DFT results

According to r²SCAN+SOC, tetragonal MoCu (space group P4/mmm, #123) (at the lattice parameters of AuCu) has a density of states within about 0.2 eV of the Fermi level of 0.631 states/eV per atom and a mean Fermi velocity of 5.581 10⁵ m/s.
At the r2SCAN level, tetragonal NaLiB2O4 (space group I-4, #82) shows a calculated band gap of 7.80 eV.
At the PBE level, D022 titanium trialuminide (space group I4/mmm, #139) shows a density of states within about 0.2 eV of the Fermi level of 0.446 states/eV per atom and a mean Fermi velocity of 4.551 10⁵ m/s.
At the r2SCAN level, antiperovskite Cr3AsN shows a density of 6.84 g/cm³, an energy above competing phases of 137 meV/atom, a cohesive energy of 3.99 eV/atom and a states at Fermi level of 0.53 per eV per atom.
At the r²SCAN+U level, rhombohedral NiCoMn2O6 (space group R3, #146) shows a bulk modulus of 200 GPa.
According to PBE, monoclinic InGaAs2 (space group Cm, #8) has a volume of 26.6 Å³/atom.
At the PBEsol level, PdAl (space group P213) shows a logarithmic mean energy of the phonons that couple of 20.7 meV and a product of λ and the phonons' mean square energy of 139 meV².
At the WC level, CdTe (cadmium telluride) (+1.5% biaxial strain in (001), no Poisson relaxation) shows a hole mass (harmonic mean over directions) of 0.118 m_e. As measured, unstrained CdTe (zincblende, F-43m) has a hole mass of 0.75 m_e (300 K).
At the r²SCAN+U level, orthorhombic TlFeCrF6 (space group Imma, #74) (remark: the magnetic order is undecided) shows a largest atomic moment of 3.46 μB, a magnetisation of 0.00 T and a lead of parallel spins over the best other order of -12 meV per magnetic atom.
At the PBEsol level, a sheet of LaYTe6 (+3% biaxial strain in its plane) shows an energy relative to the unstrained cell of 23.08 meV/atom and a mean in-plane stress, positive in tension of 4.883 N/m.
At the r2SCAN level, trigonal Na2La2Fe2Cl3 (space group P-3m1, #164) shows a density of 4.26 g/cm³, an energy above competing phases of 45 meV/atom, a cohesive energy of 3.89 eV/atom and a states at Fermi level of 0.20 per eV per atom.
According to r2SCAN, tetragonal HfZr3S8 (space group I-42m, #121) (at p = 0.5 GPa) has a calculated smallest direct gap of 1.471 eV.
According to r2SCAN, kesterite-type Ag2ZnGeS4 has a mass of the electrons' large polaron of 0.201 mₑ, a Fröhlich coupling α of the electrons of 0.40, a binding of the electrons' large polaron of 14.0 meV and a mean energy of the longitudinal polar phonons of 35 meV.
According to HSE06, orthorhombic KCuF4 (space group Cmcm, #63) has a net magnetic moment of 0.00 μB/atom.
According to r2SCAN, cubic LaYb (space group Pm-3m, #221) has a formation energy of -0.01 eV/atom.
According to PBEsol, rhombohedral aluminum carbide (space group R-3m, #166) (-2.4% (0001) biaxial strain) has an energy relative to the unstrained cell of 19.20 meV/atom and a mean in-plane stress, positive in tension of -11.68 GPa.